Task: estimate the r2SCAN with HSE06 band edges result for tungsten deposited on amorphous hafnium oxide (remark: a learned potential made the glass; doubtful).
Answer: hole barrier 3.967 eV

Task: estimate the r2SCAN with HSE06 band edges result for crystalline W3AlN4 deposited on amorphous hafnium silicate, with 2 interfacial O atoms per nm² (remark: a learned potential made the glass; doubtful).
Answer: hole barrier 3.879 eV

Task: estimate the r2SCAN with hybrid band edges result for amorphous Al0.5Si0.5O1.07N0.46/gallium nitride (remark: a learned potential made the glass).
Answer: hole barrier 0.423 eV

Q: What does r2SCAN with HSE06 band edges give for largely disordered Lu3Ag deposited on amorphous zirconia, with 7 interfacial O atoms per nm² (remark: a learned potential made the glass; doubtful)?
A: The hole barrier is 4.449 eV.